Tl2PbI2Cl2 (space group I4/mmm) by r²SCAN+rVV10 => electron density of states mass 2.6 m_e, effective density of conduction states at 300 K 1.1e+20 per cm³, distance to the next conduction band 0.00 eV, hole mass 0.36 m_e, hole density of states mass 0.70 m_e, effective density of valence states at 300 K 1.5e+19 per cm³
Ti5Mn4Pt (space group P4/mmm) by r²SCAN => nearest neighbours (Ti–Mn) 2.53 Å, nearest neighbours (Ti–Pt) 2.72 Å
InAsSe3 (space group C2/m, monoclinic), missing Se atom (v_{Se}), crystallographic site 4i, (x, y, z) = (0.43, 0, 0.81) by r²SCAN+rVV10 with HSE06 band edges => unpaired electrons (charge +2) 0.00, unpaired electrons (charge +1) 1, unpaired electrons (charge 0) 0.00
NbAs (space group I41md, tetragonal), Cr as a dilute alloying solute by r²SCAN (remark: it replaces Nb; with a chemical potential of -1.35 eV for the replaced atom) => heat of solution from its element 0.56 eV
cubic InP(110) deposited on tetragonal HgCdTe2(100) [zincblende (110)] by r²SCAN+rVV10 with HSE06 band edges => valence offset (film less substrate) -0.12 eV, conduction offset (film less substrate) 0.83 eV
CuNiSn (space group P-62m, hexagonal), fixed PdNiSn cell by PBEsol => calculated band gap 0.00 eV
InGaZnO4 (space group P2/m, monoclinic), Li–Mg defect pair (Li_{Zn}–Mg_{Zn}), ordered alloy phase by PBE0 => transition level above valence band (+1/0) 0.67 eV, transition level above valence band (0/-1) 0.98 eV
SeS (space group C2, monoclinic) by r²SCAN+rVV10 and r²SCAN => elastic constant (C44) 13.3 GPa, elastic constant (C55) 4.1 GPa, elastic constant (C66) 4.2 GPa, elastic constant (C15) 0.0 GPa, elastic constant (C25) 0.8 GPa, elastic constant (C35) -0.7 GPa
MnRh4Ga3 (space group R-3m, rhombohedral) by r²SCAN => mean Bader basin volume (Mn) 10.0 Å³, mean Bader basin volume (Rh) 16.5 Å³, mean Bader basin volume (Ga) 11.0 Å³
(ZnO)0.74(HfO2)0.26 glass by r²SCAN with HSE06's shift (remark: a learned potential made the glass) => refractive index at 633 nm 2.018
C6H4AgN3O3 (space group P-1, triclinic) by r²SCAN+rVV10 => energy above hull 225 meV/atom, cohesive energy 5.12 eV/atom, density 2.79 g/cm³
Ca3SeO6 (space group R-3), at 600 K by r²SCAN => median free path (heat carriers) 22 nm, median speed (heat carriers) 3.5 km/s, median lifetime (heat carriers) 5.8 ps
Cs2GeCl5Br (space group I4mm), +1.5% uniaxial strain along [001] by r²SCAN => volume 31.6 Å³ per atom
Cd(10-10)/1L-ZrS2 junction by r²SCAN+rVV10 with HSE06 band edges (remark: this method failed a lab check: a barrier's change between two contacts, against spectra) => electron barrier 0.295 eV, hole barrier 1.69 eV
Ba3NF3 (space group P21/m, monoclinic) by r²SCAN => energy of formation -2.88 eV per atom
BaSr2Pd9 (space group R-3m, rhombohedral) by r²SCAN => mean interband ε2 from 800 to 2500 nm 31
Al2SbO6 (space group P42/mnm, tetragonal) by r²SCAN => rms displacement at 298 K (Al, c) 0.055 Å, rms displacement at 298 K (Al, perpendicular to c) 0.066 Å, rms displacement at 298 K (Sb, c) 0.047 Å, rms displacement at 298 K (Sb, perpendicular to c) 0.056 Å, rms displacement at 298 K (O, c) 0.061 Å, rms displacement at 298 K (O, perpendicular to c) 0.069 Å
Cd5ZnS6 (space group P3m1, trigonal) by r²SCAN => volume 24.4 Å³ per atom
Tl3CdFe2F9 (space group C2) by r²SCAN+U => sizes of spin moments (with spin-orbit coupling, Fe) 3.45 μB
NbWO4(110) surface (space group I41md, tetragonal), slab thickness = 4.9 Å by PBEsol => density of states within about 0.2 eV of the Fermi level 0.172 states/eV per atom
Pd5Pt3 (space group R-3m) by r²SCAN => resistivity times mean free path along worst axis 5.67 ×10⁻¹⁶ Ω m², spin polarisation of current -10 %
SrCuPdAlS4 (space group I-4, tetragonal) by HSE06 => volume 19.9 Å³ per atom
Hf2ZnGa (space group Amm2, orthorhombic) by PBEsol => lowest optical phonon at the zone centre (negative if imaginary) 93.86 cm⁻¹
Sr5PdAu2 (space group I4/mcm, tetragonal) by r²SCAN => states at Fermi level with spin-orbit coupling 0.63 per eV per atom
TaNb14Ge (space group P4/mmm) by r²SCAN => unscreened plasma energy of free electrons 5.59 eV, lowest plasmon 11.55 eV, plasmonic quality −ε1/ε2 at 633 nm 0.43, sunlight absorbed by an opaque piece 33 %, daylight through a 10 nm film 22 %, width of hyperbolic range 0.00 eV
TmP5 (space group P21/m, monoclinic), absolute temperature 600 K by r²SCAN => cubic forces at classical thermal displacements percent of harmonic 23, four phonon percent of heat carrying phonons scattering 6, tunnelling percent of conductivity 4
Mg2PdO4 (space group Imma, orthorhombic), electrons in the conduction band by HSE06+SOC => Seebeck coefficient at 600 K (doping 1e+18 per cm³) -679 μV/K, Seebeck coefficient at 600 K (doping 1e+19 per cm³) -481 μV/K, Seebeck coefficient at 600 K (doping 1e+20 per cm³) -287 μV/K, Seebeck coefficient at 600 K (doping 1e+21 per cm³) -122 μV/K
Mg2Rh5SnP2 (space group P4/mbm, tetragonal) by r²SCAN => states at the Fermi level 0.35 per eV per atom
Ba2MnN4 (space group Fmmm, orthorhombic) by HSE06 (remark: doubtful) => largest spin moment on one atom 2.991 μB
ScMoMn4 (space group F-43m, cubic) by r²SCAN => field gradient Vzz (Sc) 0.72 ×10²¹ V/m², field gradient's asymmetry (Sc) 0.91, quadrupole coupling size (Sc) 3.81 MHz, highest NQR line (Sc) 0.744 MHz, field gradient Vzz (Mo) 1.26 ×10²¹ V/m², field gradient's asymmetry (Mo) 0.10
In2AgP (space group Cmcm, orthorhombic) by LDA (remark: doubtful: it includes the strain energy of another functional's geometry) => energy of formation 0.12 eV per atom
GaAlO3(10-11) surface (space group R32, rhombohedral), O-terminated, with Ga, O and Ga beneath, from the bulk band edges by HSE06 => surface ionization energy 9.16 eV